Simulation summary

| Crystal | Space group | Functional | Result |
|---|---|---|---|
| La2SbSe | Imma | SevenNet-0 (machine-learned potential) | volume of the unit cell (Z = 8) 1022 Å³; volume per atom 31.95 Å³ |
| CrRh2Te4 | C2/m | PET-OMat-S (machine-learned potential) | volume of the unit cell (Z = 2) 324.7 Å³ |
| Hg3ZnS3Se | P3m1 | Stillinger-Weber (force field) | volume of the unit cell 194.5 Å³; number of formula units Z 1; volume per atom 24.31 Å³ |
| rock salt hafnium nitride | Fm-3m | rSCAN | volume of the unit cell (Z = 4) 91.52 Å³; volume per atom 11.44 Å³ |